Simulation summary

When NiPd4Pt4 [I4/mmm] is calculated with r2SCAN, the mass density is 15.9 g/cc. We ran r2SCAN+rVV10 on non-crystalline SnO2-In2O3-ZnO (molar ratio 57:26.6:16.5) (remark: a learned potential made the glass) and found that its ρ is 6.69 g/cc.